Calculated properties

With r2SCAN, we obtain for BT2 (BaTi2O5) in No. 62 a K/μ of 1.95, a P-wave velocity VP of 6.21 km s⁻¹, a transverse speed of sound of 3.43 km s⁻¹, a mean sound speed of 3.82 km s⁻¹, a Debye temperature θD of 475 K and an amorphous limit of the lattice thermal conductivity of 1.3 W m⁻¹ K⁻¹.

With r2SCAN, we obtain for PtPdBa3 in No. 12 (remark: metallic, and in good metals electrons carry most of the heat) a K/μ of 2.20, a P-wave velocity VP of 2.38 km s⁻¹, a transverse speed of sound of 1.26 km s⁻¹, a mean sound speed of 1.41 km s⁻¹, a Debye temperature θD of 124 K and an amorphous limit of the lattice thermal conductivity of 0.24 W m⁻¹ K⁻¹.

With r2SCAN+rVV10, we obtain for ZnBaOTe in No. 186 a K/μ of 2.05, a P-wave velocity VP of 3.84 km s⁻¹, a transverse speed of sound of 2.09 km s⁻¹, a mean sound speed of 2.33 km s⁻¹, a Debye temperature θD of 236 K and an amorphous limit of the lattice thermal conductivity of 0.52 W m⁻¹ K⁻¹.

Calculations on MnSrAsO6 in No. 149 with r2SCAN+U (remark: metallic, and in good metals electrons carry most of the heat) yield a K/μ of 2.63, a P-wave velocity VP of 6.15 km s⁻¹, a transverse speed of sound of 3.09 km s⁻¹, a mean sound speed of 3.46 km s⁻¹, a Debye temperature θD of 443 K and an amorphous limit of the lattice thermal conductivity of 1.3 W m⁻¹ K⁻¹.

Calculations on Ga7PtLa2 in No. 99 with r2SCAN (remark: metallic, and in good metals electrons carry most of the heat) yield a K/μ of 2.22, a P-wave velocity VP of 4.15 km s⁻¹, a transverse speed of sound of 2.20 km s⁻¹, a mean sound speed of 2.46 km s⁻¹, a Debye temperature θD of 269 K and an amorphous limit of the lattice thermal conductivity of 0.64 W m⁻¹ K⁻¹.

With r2SCAN, we obtain for GaSc2Si in No. 11 (remark: metallic, and in good metals electrons carry most of the heat) a K/μ of 1.40, a P-wave velocity VP of 6.71 km s⁻¹, a transverse speed of sound of 4.06 km s⁻¹, a mean sound speed of 4.48 km s⁻¹, a Debye temperature θD of 500 K and an amorphous limit of the lattice thermal conductivity of 1.2 W m⁻¹ K⁻¹.

Calculations on Zn4Cu2Ca in No. 139 with r2SCAN (remark: metallic, and in good metals electrons carry most of the heat) yield a K/μ of 2.04, a P-wave velocity VP of 4.67 km s⁻¹, a transverse speed of sound of 2.54 km s⁻¹, a mean sound speed of 2.84 km s⁻¹, a Debye temperature θD of 341 K and an amorphous limit of the lattice thermal conductivity of 0.88 W m⁻¹ K⁻¹.

Calculations on W2Bi2O9 in No. 60 with r2SCAN yield a K/μ of 1.31, a P-wave velocity VP of 3.98 km s⁻¹, a transverse speed of sound of 2.45 km s⁻¹, a mean sound speed of 2.70 km s⁻¹, a Debye temperature θD of 337 K and an amorphous limit of the lattice thermal conductivity of 0.87 W m⁻¹ K⁻¹.

With r2SCAN, we obtain for Ga2AuPtSr in No. 129 (remark: metallic, and in good metals electrons carry most of the heat) a K/μ of 4.45, a P-wave velocity VP of 3.48 km s⁻¹, a transverse speed of sound of 1.45 km s⁻¹, a mean sound speed of 1.64 km s⁻¹, a Debye temperature θD of 178 K and an amorphous limit of the lattice thermal conductivity of 0.47 W m⁻¹ K⁻¹.

With r2SCAN, we obtain for calcium selenate (CaSeO4) in No. 64 a K/μ of 2.22, a P-wave velocity VP of 5.45 km s⁻¹, a transverse speed of sound of 2.89 km s⁻¹, a mean sound speed of 3.23 km s⁻¹, a Debye temperature θD of 401 K and an amorphous limit of the lattice thermal conductivity of 1.1 W m⁻¹ K⁻¹.

With r2SCAN+rVV10, we obtain for C18H20N2NiO4 in P-1 a K/μ of 2.61, a P-wave velocity VP of 3.45 km s⁻¹, a transverse speed of sound of 1.74 km s⁻¹, a mean sound speed of 1.95 km s⁻¹, a Debye temperature θD of 283 K and an amorphous limit of the lattice thermal conductivity of 0.92 W m⁻¹ K⁻¹.

Calculations on stannite GaZn2CuS4 with r2SCAN yield a K/μ of 2.19, a P-wave velocity VP of 5.55 km s⁻¹, a transverse speed of sound of 2.96 km s⁻¹, a mean sound speed of 3.30 km s⁻¹, a Debye temperature θD of 368 K and an amorphous limit of the lattice thermal conductivity of 0.89 W m⁻¹ K⁻¹.